Calculated properties

| formula | space group | theory | result |
|---|---|---|---|
| Mg₂Ge₃ZnS₆ | P2/m, monoclinic | r2SCAN | unit cell volume (Z = 1) 219.8 Å³ |
| InSnBi | F4̄3m, cubic | HSE06 | unit cell volume 404.3 Å³; number of atoms in the cell 12 |
| WRu | Amm2 | PBEsol | unit cell volume (12 atoms) 175.2 Å³ |
| MgIrZn | I4mm, tetragonal | r2SCAN | unit cell volume (6 atoms) 89.01 Å³ |
| RbLaTi₂O₆ | P4/mmm, tetragonal | RPBE | unit cell volume 127.2 Å³; number of atoms in the cell 10 |
| Ho₂Ni₃B₆ | Cmmm, orthorhombic | r2SCAN | unit cell volume 227.5 Å³; number of atoms in the cell 22 |
| BaSrAsBr | R3m, rhombohedral | r2SCAN | unit cell volume (hexagonal axes, Z = 3) 434.8 Å³ |
| KPbBrF2 | I4mm | r2SCAN+rVV10 | unit cell volume (10 atoms) 218.5 Å³ |
| Ti₆Ag₅Au₃ | Amm2, orthorhombic | MACE-MPA-0 (machine-learned potential) | unit cell volume (28 atoms) 481.3 Å³ |
| K₂PtO₂ | Immm, orthorhombic | HSE06+D3 | unit cell volume (10 atoms) 163.3 Å³; volume per atom 16.33 Å³ |
| MoMnFeAl | P4mm, tetragonal | HSEsol | unit cell volume 48.20 Å³; number of atoms in the cell 4; volume per atom 12.05 Å³ |
| Ta₂WIr | Fm3̄m, cubic | HSE06 | unit cell volume (Z = 4) 260.9 Å³ |